DFT results

r2SCAN meta-GGA gives the (311) surface of MoZn7 (space group Fm-3m) a surface energy of 1.35 J/m². r2SCAN meta-GGA gives a (001)-oriented surface of MgSb2Se2S2 (space group C2/m) a surface energy of 0.06 J/m². PET-OMat-S (machine-learned potential) predicts that the (10-10) surface of Au5Cu (space group P-62m) (4.2 Å film) has a surface energy of 0.93 J/m². MS1 predicts that a (100)-oriented surface of ordered Ga0.5Al0.5Sb (space group Pmn2_1) (d_slab = 4.3 Å) (remark: doubtful: it includes the strain energy of another functional's geometry) has a surface energy of 0.48 J/m². r2SCAN meta-GGA predicts that the (111) surface of Nb4O5 (space group P42/nmc) has a surface energy of 1.88 J/m². r2SCAN+U predicts that a (011)-oriented surface of MnNbF6 (space group P-1) (outermost layer half a layer of F, subsurface 2 F and MnNb) has a surface energy of 0.27 J/m². r2SCAN+SOC gives the (100) surface of HfTi2Ga2 (space group P4/mbm) (14.4 Å film) a surface energy of 2.21 J/m².